Computed values

Task: estimate the derived from HSE06, and from the study of a defect (r2SCAN, against HSE06's band edges, with one trapped carrier's self-interaction removed) result for Pb on Bi's site in Bi2SiO5 (Cmc21).
Answer: distance of the dopant's acceptor level from the nearer band edge 1.09 eV